Calculated properties

At the the Bethe-Salpeter equation for an X-ray absorption spectrum (on r²SCAN's bands) level, Ba3Hf2O7 in I4/mmm (remark: at one of O's 3 sites) shows a cross-section at the first peak of the O K edge by the Bethe-Salpeter equation of 2.00 Mb. According to HSE, LaCuGa2Al4 in P4/mmm has a lowest optical phonon at the zone centre (negative if imaginary) of 76.00 cm⁻¹. According to r²SCAN, Mn3Al in Fm-3m has a unscreened plasma energy of free electrons of 4.40 eV, a lowest plasmon of 15.20 eV, a sunlight absorbed by an opaque piece of 50 %, a daylight through a 10 nm film of 42 % and a mean interband ε2 from 800 to 2500 nm of 22. At the r²SCAN+D3(BJ)-ATM level, ZrNbWPd in Immm ([010] axis strained uniaxially by -2%) shows a density of states within about 0.2 eV of the Fermi level of 0.691 states/eV per atom, an energy relative to the unstrained cell of 3.397 meV/atom and a uniaxial stress, positive in tension of -3.324 GPa.